rhombohedral ordered MgTe0.5S0.5 [R3m, no. 160], holes by HSE06 with spin–orbit coupling => Seebeck coefficient at 300 K (doping 1e+18 per cm³) 490 μV/K, Seebeck coefficient at 300 K (doping 1e+19 per cm³) 294 μV/K, Seebeck coefficient at 300 K (doping 1e+20 per cm³) 111 μV/K, Seebeck coefficient at 300 K (doping 1e+21 per cm³) 17 μV/K
BaSrGa4O8 [Imm2], holes by r²SCAN with spin–orbit coupling (remark: The holes are so heavy that they may hop rather than move in bands, which the calculation assumes) => Seebeck coefficient at 300 K (doping 1e+18 per cm³) 739 μV/K, Seebeck coefficient at 300 K (doping 1e+19 per cm³) 542 μV/K, Seebeck coefficient at 300 K (doping 1e+20 per cm³) 347 μV/K, Seebeck coefficient at 300 K (doping 1e+21 per cm³) 175 μV/K
monoclinic BaIr4S8 [C2/m, no. 12], negative charge carriers (e⁻) by HSE06 with spin–orbit coupling => Seebeck coefficient at 300 K (doping 1e+18 per cm³) -602 μV/K, Seebeck coefficient at 300 K (doping 1e+19 per cm³) -404 μV/K, Seebeck coefficient at 300 K (doping 1e+20 per cm³) -211 μV/K, Seebeck coefficient at 300 K (doping 1e+21 per cm³) -71 μV/K
CaAl2Si2-type As2BaCd2, holes by r²SCAN with spin–orbit coupling (remark: The undoped crystal's own electrons and holes change the coefficient by 10 μV/K or more up to 10¹⁹ per cm³ at 900 K, and the second set's often at heavier doping and lower temperature too. Those values hang on the gap, and on giving electrons and holes the same relaxation time. r2SCAN usually makes a gap too narrow. HSE06 gives these bands a gap of 0.88 eV) => Seebeck coefficient at 300 K (doping 1e+18 per cm³) 374 μV/K, Seebeck coefficient at 300 K (doping 1e+19 per cm³) 210 μV/K, Seebeck coefficient at 300 K (doping 1e+20 per cm³) 94 μV/K, Seebeck coefficient at 300 K (doping 1e+21 per cm³) 40 μV/K
TlPd3O4 [Fm-3m], electrons by r²SCAN with spin–orbit coupling (remark: The undoped crystal's own electrons and holes change the coefficient by 10 μV/K or more up to 10¹⁸ per cm³ at 900 K, and the second set's often at heavier doping and lower temperature too. Those values hang on the gap, and on giving electrons and holes the same relaxation time. r2SCAN usually makes a gap too narrow. HSE06 gives these bands a gap of 1.96 eV) => Seebeck coefficient at 300 K (doping 1e+18 per cm³) -468 μV/K, Seebeck coefficient at 300 K (doping 1e+19 per cm³) -276 μV/K, Seebeck coefficient at 300 K (doping 1e+20 per cm³) -128 μV/K, Seebeck coefficient at 300 K (doping 1e+21 per cm³) -111 μV/K
beta-SiZr, holes by HSE06 with spin–orbit coupling => Seebeck coefficient at 300 K (doping 1e+18 per cm³) -11 μV/K, Seebeck coefficient at 300 K (doping 1e+19 per cm³) -11 μV/K, Seebeck coefficient at 300 K (doping 1e+20 per cm³) -11 μV/K, Seebeck coefficient at 300 K (doping 1e+21 per cm³) -12 μV/K
tetragonal AgAsIn2S2 [I-4m2, no. 119], holes by r²SCAN with spin–orbit coupling (remark: The undoped crystal's own electrons and holes change the coefficient by 10 μV/K or more up to 10¹⁹ per cm³ at 600 K and up to 10²⁰ at 900 K, and the second set's often at heavier doping and lower temperature too. Those values, of which some even have their sign reversed, hang on the gap, and on giving electrons and holes the same relaxation time. r2SCAN usually makes a gap too narrow. HSE06 gives these bands a gap of 0.77 eV) => Seebeck coefficient at 300 K (doping 1e+18 per cm³) 529 μV/K, Seebeck coefficient at 300 K (doping 1e+19 per cm³) 339 μV/K, Seebeck coefficient at 300 K (doping 1e+20 per cm³) 160 μV/K, Seebeck coefficient at 300 K (doping 1e+21 per cm³) 55 μV/K
X2-O5SiY2 [C2/c, no. 15], holes by r²SCAN with spin–orbit coupling => Seebeck coefficient at 300 K (doping 1e+18 per cm³) 717 μV/K, Seebeck coefficient at 300 K (doping 1e+19 per cm³) 518 μV/K, Seebeck coefficient at 300 K (doping 1e+20 per cm³) 320 μV/K, Seebeck coefficient at 300 K (doping 1e+21 per cm³) 118 μV/K
Sc2(SO4)3 [R-3c], electrons by HSE06 with spin–orbit coupling (remark: The electrons are so heavy that they may hop rather than move in bands, which the calculation assumes) => Seebeck coefficient at 300 K (doping 1e+18 per cm³) -728 μV/K, Seebeck coefficient at 300 K (doping 1e+19 per cm³) -529 μV/K, Seebeck coefficient at 300 K (doping 1e+20 per cm³) -331 μV/K, Seebeck coefficient at 300 K (doping 1e+21 per cm³) -139 μV/K
Y2(CN2)3 [R-3c], holes by HSE06 with spin–orbit coupling => Seebeck coefficient at 300 K (doping 1e+18 per cm³) 772 μV/K, Seebeck coefficient at 300 K (doping 1e+19 per cm³) 574 μV/K, Seebeck coefficient at 300 K (doping 1e+20 per cm³) 376 μV/K, Seebeck coefficient at 300 K (doping 1e+21 per cm³) 179 μV/K
monoclinic InO9Ta3 [P21/m, no. 11], holes by r²SCAN with spin–orbit coupling => Seebeck coefficient at 300 K (doping 1e+18 per cm³) 713 μV/K, Seebeck coefficient at 300 K (doping 1e+19 per cm³) 516 μV/K, Seebeck coefficient at 300 K (doping 1e+20 per cm³) 325 μV/K, Seebeck coefficient at 300 K (doping 1e+21 per cm³) 157 μV/K
rhombohedral AlCdSbTe [R3m, no. 160], negative charge carriers (e⁻) by HSE06 with spin–orbit coupling => Seebeck coefficient at 300 K (doping 1e+18 per cm³) -209 μV/K, Seebeck coefficient at 300 K (doping 1e+19 per cm³) -74 μV/K, Seebeck coefficient at 300 K (doping 1e+20 per cm³) -86 μV/K
RbNaS [P4/nmm], holes by r²SCAN with spin–orbit coupling => Seebeck coefficient at 300 K (doping 1e+18 per cm³) 623 μV/K, Seebeck coefficient at 300 K (doping 1e+19 per cm³) 427 μV/K, Seebeck coefficient at 300 K (doping 1e+20 per cm³) 244 μV/K, Seebeck coefficient at 300 K (doping 1e+21 per cm³) 100 μV/K
monoclinic AlGaLa2O6 [C2/m, no. 12], negative charge carriers (e⁻) by r²SCAN with spin–orbit coupling => Seebeck coefficient at 300 K (doping 1e+18 per cm³) -451 μV/K, Seebeck coefficient at 300 K (doping 1e+19 per cm³) -258 μV/K, Seebeck coefficient at 300 K (doping 1e+20 per cm³) -96 μV/K, Seebeck coefficient at 300 K (doping 1e+21 per cm³) -21 μV/K
monoclinic CdCu2S3SiTe [Cm, no. 8], negative charge carriers (e⁻) by HSE06 with spin–orbit coupling => Seebeck coefficient at 300 K (doping 1e+18 per cm³) -294 μV/K, Seebeck coefficient at 300 K (doping 1e+19 per cm³) -126 μV/K, Seebeck coefficient at 300 K (doping 1e+20 per cm³) -42 μV/K
Li2TiF6 [P42/mnm], electrons by HSE06 with spin–orbit coupling (remark: The electrons are so heavy that they may hop rather than move in bands, which the calculation assumes) => Seebeck coefficient at 300 K (doping 1e+18 per cm³) -868 μV/K, Seebeck coefficient at 300 K (doping 1e+19 per cm³) -670 μV/K, Seebeck coefficient at 300 K (doping 1e+20 per cm³) -472 μV/K, Seebeck coefficient at 300 K (doping 1e+21 per cm³) -274 μV/K
rhombohedral Ba4O6Zr [R-3c, no. 167], negative charge carriers (e⁻) by r²SCAN with spin–orbit coupling (remark: The electrons are so heavy that they may hop rather than move in bands, which the calculation assumes) => Seebeck coefficient at 300 K (doping 1e+18 per cm³) -753 μV/K, Seebeck coefficient at 300 K (doping 1e+19 per cm³) -554 μV/K, Seebeck coefficient at 300 K (doping 1e+20 per cm³) -356 μV/K, Seebeck coefficient at 300 K (doping 1e+21 per cm³) -152 μV/K
zircon-type BNbO4, holes by r²SCAN with spin–orbit coupling => Seebeck coefficient at 300 K (doping 1e+18 per cm³) 636 μV/K, Seebeck coefficient at 300 K (doping 1e+19 per cm³) 438 μV/K, Seebeck coefficient at 300 K (doping 1e+20 per cm³) 243 μV/K, Seebeck coefficient at 300 K (doping 1e+21 per cm³) 78 μV/K
tetragonal AgAlGeS4 [I-4, no. 82], holes by r²SCAN with spin–orbit coupling => Seebeck coefficient at 300 K (doping 1e+18 per cm³) 667 μV/K, Seebeck coefficient at 300 K (doping 1e+19 per cm³) 469 μV/K, Seebeck coefficient at 300 K (doping 1e+20 per cm³) 278 μV/K, Seebeck coefficient at 300 K (doping 1e+21 per cm³) 119 μV/K
trigonal In2S2Se [P-3m1, no. 164], holes by r²SCAN with spin–orbit coupling (remark: The undoped crystal's own electrons and holes change the coefficient by 10 μV/K or more up to 10¹⁸ per cm³ at 600 K and up to 10²⁰ at 900 K, and the second set's often at heavier doping and lower temperature too. Those values, of which some even have their sign reversed, hang on the gap, and on giving electrons and holes the same relaxation time. r2SCAN usually makes a gap too narrow. HSE06 gives these bands a gap of 1.02 eV) => Seebeck coefficient at 300 K (doping 1e+18 per cm³) 683 μV/K, Seebeck coefficient at 300 K (doping 1e+19 per cm³) 485 μV/K, Seebeck coefficient at 300 K (doping 1e+20 per cm³) 288 μV/K, Seebeck coefficient at 300 K (doping 1e+21 per cm³) 108 μV/K
Cu2TeSe3 [Cc], electrons by HSE06 with spin–orbit coupling => Seebeck coefficient at 300 K (doping 1e+18 per cm³) -419 μV/K, Seebeck coefficient at 300 K (doping 1e+19 per cm³) -230 μV/K, Seebeck coefficient at 300 K (doping 1e+20 per cm³) -100 μV/K, Seebeck coefficient at 300 K (doping 1e+21 per cm³) -45 μV/K
hexagonal AsLuPd [P-62m, no. 189], holes by r²SCAN with spin–orbit coupling (remark: The undoped crystal's own electrons and holes change the coefficient by 10 μV/K or more up to 10²⁰ per cm³ at 300 K, up to 10²¹ at 600 K and up to 10²¹ at 900 K, and the second set's often at heavier doping and lower temperature too. Those values, of which some even have their sign reversed, hang on the overlap, and on giving electrons and holes the same relaxation time. r2SCAN can close a real gap. HSE06 gives these bands no gap) => Seebeck coefficient at 300 K (doping 1e+18 per cm³) -7 μV/K, Seebeck coefficient at 300 K (doping 1e+19 per cm³) -7 μV/K, Seebeck coefficient at 300 K (doping 1e+20 per cm³) -2 μV/K, Seebeck coefficient at 300 K (doping 1e+21 per cm³) 29 μV/K
ZnAl10O16 [R3m], holes by HSE06 with spin–orbit coupling (remark: The holes are so heavy that they may hop rather than move in bands, which the calculation assumes) => Seebeck coefficient at 300 K (doping 1e+18 per cm³) 757 μV/K, Seebeck coefficient at 300 K (doping 1e+19 per cm³) 559 μV/K, Seebeck coefficient at 300 K (doping 1e+20 per cm³) 360 μV/K, Seebeck coefficient at 300 K (doping 1e+21 per cm³) 161 μV/K
orthorhombic Ba2GeS4 [Pnma, no. 62], holes by HSE06 with spin–orbit coupling => Seebeck coefficient at 300 K (doping 1e+18 per cm³) 544 μV/K, Seebeck coefficient at 300 K (doping 1e+19 per cm³) 349 μV/K, Seebeck coefficient at 300 K (doping 1e+20 per cm³) 175 μV/K, Seebeck coefficient at 300 K (doping 1e+21 per cm³) 69 μV/K